| Crystal | Space group | Functional | Result |
|---|---|---|---|
| Bi6ZrO8(PO4)2 | C2 | r2SCAN meta-GGA | nearest neighbours (P–O) 1.51 Å; nearest neighbours (Zr–O) 2.02 Å; nearest neighbours (Bi–O) 2.18 Å |
| LaUPu₂O₈ | Pmmm | r²SCAN+U | nearest neighbours (U–O) 2.20 Å; nearest neighbours (Pu–O) 2.29 Å; nearest neighbours (La–O) 2.46 Å |
| C₁₆H₁₂N₂NiO₅ | P1̄ | r²SCAN+rVV10 | nearest neighbours (H–O) 0.98 Å; nearest neighbours (H–C) 1.08 Å; nearest neighbours (C–O) 1.26 Å; nearest neighbours (N–C) 1.32 Å; nearest neighbours (C–C) 1.33 Å; nearest neighbours (Ni–O) 2.01 Å |
| C₁₈H₃₀CoN₈O₁₀ | P1̄ | r²SCAN+rVV10 | nearest neighbours (Co–O) 2.09 Å |
| KYb(BH₄)₄ | C2/c | r2SCAN meta-GGA | nearest neighbours (B–H) 1.20 Å; nearest neighbours (Yb–H) 2.23 Å; nearest neighbours (K–H) 2.67 Å |
| Y2ScNi | Imm2 | r2SCAN meta-GGA | nearest neighbours (Sc–Ni) 2.58 Å; nearest neighbours (Y–Ni) 2.82 Å |
| Sc₄C₂F₃ | P3̄m1 | r²SCAN+rVV10 | nearest neighbours (Sc–F) 2.20 Å; nearest neighbours (Sc–C) 2.21 Å |
| C₅H₄O₂N₂ | P2₁/m | r²SCAN+rVV10 | nearest neighbours (H–O) 1.05 Å; nearest neighbours (C–H) 1.08 Å; nearest neighbours (C–O) 1.22 Å; nearest neighbours (C–N) 1.33 Å |
| Th2Fe17 | R-3m | r2SCAN meta-GGA | nearest neighbours (Fe–Fe) 2.39 Å; nearest neighbours (Th–Fe) 3.05 Å |
| Li4CoMnO6 | C2 | r²SCAN+U | nearest neighbours (Co–O) 1.85 Å; nearest neighbours (Mn–O) 1.88 Å; nearest neighbours (Li–O) 2.00 Å |
| LiPt7 | Fm-3m | r2SCAN meta-GGA | nearest neighbours (Li–Pt) 2.76 Å; nearest neighbours (Pt–Pt) 2.76 Å |
| Co₂In₃ | C2/m | r2SCAN meta-GGA | nearest neighbours (Co–Co) 2.52 Å; nearest neighbours (Co–In) 2.60 Å |
| BaGa₂O₄ | Ama2 | r2SCAN meta-GGA | nearest neighbours (Ga–O) 1.84 Å; nearest neighbours (Ba–O) 2.68 Å |
| Cs3OAt | P63/mmc | r²SCAN+rVV10 | nearest neighbours (Cs–O) 2.81 Å; nearest neighbours (Cs–At) 4.05 Å |
| C₁₂H₁₆N₂O₄ | P1̄ | r²SCAN+rVV10 | nearest neighbours (H–N) 1.01 Å; nearest neighbours (C–H) 1.08 Å; nearest neighbours (C–O) 1.22 Å; nearest neighbours (O–N) 1.23 Å; nearest neighbours (C–N) 1.33 Å; nearest neighbours (C–C) 1.36 Å |
| CoIrCuSi | F4̄3m | r2SCAN meta-GGA | nearest neighbours (Co–Cu) 2.49 Å; nearest neighbours (Co–Si) 2.49 Å; nearest neighbours (Ir–Cu) 2.49 Å |
| La₃C₃Cl₂ | P2₁/c | r2SCAN meta-GGA | nearest neighbours (C–C) 1.33 Å; nearest neighbours (La–C) 2.43 Å; nearest neighbours (La–Cl) 2.94 Å |
| Be2C | Fm-3m | r2SCAN meta-GGA | nearest neighbours (Be–C) 1.87 Å |
| Hf₄AlGeN₂ | P6̄m2 | r2SCAN meta-GGA | nearest neighbours (Hf–N) 2.24 Å; nearest neighbours (Hf–Ge) 2.81 Å; nearest neighbours (Hf–Al) 2.93 Å |
| MgCo6AsP3 | P-6m2 | r2SCAN meta-GGA | nearest neighbours (Co–P) 2.17 Å; nearest neighbours (Co–As) 2.33 Å; nearest neighbours (Mg–P) 2.71 Å |
| YSc3Pt2 | Pmc21 | r2SCAN meta-GGA | nearest neighbours (Sc–Pt) 2.67 Å; nearest neighbours (Y–Pt) 2.81 Å |
| InGaSeS | P3̄m1 | r²SCAN+rVV10 | nearest neighbours (Ga–Se) 2.48 Å; nearest neighbours (In–S) 2.51 Å |
| La₂Ir | P4₂/mnm | r2SCAN meta-GGA | nearest neighbours (La–Ir) 2.86 Å |
| Cs₂CrCl₄ | I4/mmm | r²SCAN+rVV10 | nearest neighbours (Cr–Cl) 2.44 Å; nearest neighbours (Cs–Cl) 3.46 Å |
| La₂AgS₄ | P2₁/c | r2SCAN meta-GGA | nearest neighbours (S–S) 2.09 Å; nearest neighbours (Ag–S) 2.44 Å; nearest neighbours (La–S) 2.88 Å |
| MgCd₃Cl₈ | R3̄m | r²SCAN+rVV10 | nearest neighbours (Mg–Cl) 2.53 Å; nearest neighbours (Cd–Cl) 2.62 Å |
| Cs₂RuBr₆ | I4/mmm | r²SCAN+rVV10 | nearest neighbours (Ru–Br) 2.47 Å; nearest neighbours (Cs–Br) 3.72 Å |
| delafossite NdCuO₂ | - | r2SCAN meta-GGA | nearest neighbours (Cu–O) 1.80 Å; nearest neighbours (Nd–O) 2.40 Å |
| Ba₂AgIn₃Al₄ | P4̄m2 | r2SCAN meta-GGA | nearest neighbours (Ag–Al) 2.77 Å; nearest neighbours (In–Al) 2.77 Å; nearest neighbours (Ba–In) 3.59 Å |
| NdIrH₆ | R3̄m | r2SCAN meta-GGA | nearest neighbours (Ir–H) 1.65 Å; nearest neighbours (Nd–H) 2.53 Å |
| CaPd₃Sb₂ | C2/m | r2SCAN meta-GGA | nearest neighbours (Pd–Sb) 2.60 Å; nearest neighbours (Ca–Pd) 3.15 Å |
| GeAsTe₃ | P3̄1m | r²SCAN+rVV10 | nearest neighbours (Ge–Ge) 2.37 Å; nearest neighbours (Ge–Te) 2.59 Å; nearest neighbours (As–Te) 2.94 Å |